Simulation summary

According to rev-vdW-DF2, 1T-TaSe2 has a cell volume (3 atoms) of 65.53 Å³.

At the SevenNet-0 (machine-learned potential) level, In2PAs in P-4m2 shows a cell volume (4 atoms) of 111.0 Å³ and a volume per atom of 27.74 Å³.